| crystal | space group | method | result |
|---|---|---|---|
| Fe3NiB2 | Fmm2 | MACE-MPA-0 (machine-learned potential) | volume of the unit cell 215.2 Å³; number of atoms in the cell 24 |
| LuCu5S4 | Pm | DFT (r2SCAN) | cell volume 167.0 Å³; number of formula units Z 1 |